First-principles data

DFT-HSE06 run on 2H-molybdenum disulfide, complex of a vacant molybdenum site and niobium incorporated on the molybdenum sublattice (remark: shallow levels aren't counted) finished: highest stable q = 0 e
r2SCAN+U run on NaHoNiWO6 (space group P21) finished: formation enthalpy = -2.6 eV/atom
DFT-HSE06 run on BiInCl6 (space group R-3) finished: volumetric mass density = 4.026 g/cc, mean nearest-neighbour distance = 2.559 Å, lattice parameter a = 6.539 Å, unit-cell edge length c = 17.92 Å, In-site bond length averaged over the 6 nearest neighbours = 2.535 Å
DFT-r2SCAN run on YAu4Ge2 (space group Cmmm) finished: electric field gradient (EFG) Vzz at yttrium nuclei = -2.44 ×10²¹ V/m², Y-site field-gradient asymmetry parameter = 0.37, electric field gradient (EFG) Vzz at germanium nuclei = 3.30 ×10²¹ V/m², Ge-site field-gradient asymmetry parameter = 0.16, absolute value of eQV_zz/h at the germanium nucleus = 15.6 MHz, highest ν_NQR(Ge) = 2.60 MHz
SevenNet-0 (machine-learned potential) run on CaCuTeF (space group P4/nmm) finished: V/N = 19 Å^3/atom
DFT-r2SCAN run on Nb4WIr5 (space group P4/mmm) finished: plasma energy ħω_p = 7.23 eV, root mean square (RMS) electron velocity on the Fermi surface = 6.47 ×10⁵ m/s, ρ0λ product = 6.53 ×10⁻¹⁶ Ω m², lowest free-carrier plasma energy = 6.25 eV, largest principal plasma frequency = 7.67 eV, ρ0λ along the best axis = 5.63 ×10⁻¹⁶ Ω m²
DFT-r2SCAN run on Mn5Si3-type Zr5Si3 (space group P63/mcm), dilute Sb solute (remark: it replaces Si) finished: heat of solution ΔH_sol at the solubility limit = 0.38 eV, misfit volume ΔV = 8.6 Å³ per solute atom
r2SCAN+rVV10 run on RbCuPaTe4 (space group P21/m) finished: distance between the nearest copper and tellurium atoms = 2.52 Å, distance between the nearest protactinium and tellurium atoms = 2.96 Å, distance between the nearest rubidium and tellurium atoms = 3.57 Å
DFT-HSE06 run on Nb2Ir3Ru3 (space group P-3m1) finished: formation enthalpy = -0.5 eV/atom
DFT-r2SCAN run on Ba2BiSbO6 (space group R-3), yttrium incorporated on the barium sublattice, 1 in every 8 substituted finished: lattice parameter a = 6.083 Å, unit-cell edge length c = 14.76 Å, mean distance between the dopant and its 3 nearest neighbours = 2.316 Å, atomic volume change ΔΩ/Ω0 = 0.308 %
r2SCAN+SOC run on RbTlGeO2S (space group P-1) finished: r²SCAN bandgap including SOC = 2.49 eV
WC run on VMn2Si (space group P4/mmm), ε_biax = +1.5% in the (001) plane finished: M_orb for the most magnetic atomic species = 0.016 Bohr magnetons, strain energy per atom = 6.521 meV per atom, average in-plane stress (tensile positive) = 6.369 GPa
DFT (LDA) run on Ge4SiC3 (space group P-6m2) (remark: doubtful: it includes the strain energy of another functional's geometry) finished: formation enthalpy = 1.3 eV/atom
GFN1-xTB (tight binding) run on Co2Ni3Si10 (space group Immm), ε_biax = -1.2% in the (001) plane finished: V/N = 14 Å^3/atom
DFT-HSE06 run on C10H10CoN12O2 (space group P21/c) finished: calculated bandgap energy = 3.6 eV
r2SCAN+U shifted to the HSE06 gap run on Rb4CuCo2O7 (space group P-1) finished: long-wavelength refractive index = 1.82, ε∞ = 3.32, real refractive index (589 nm) = 1.90, static electronic birefringence = 0.236, birefringence Δn at 589 nm = 0.304, constringence = 12